CdRbBrCl₂ in #123 by hybrid DFT (HSE06) => computed least direct gap 3.42 eV, computed band gap with spin-orbit coupling 2.64 eV
ordered K₁.₅Li₀.₅BeH₄ in #164 by r2SCAN shifted to the HSE06 gap => refractive index at long wavelengths 1.65, electronic permittivity 2.72, refractive index at 589 nm 1.68, birefringence at long wavelengths 0.016, birefringence at 589 nm 0.018, Abbe number 32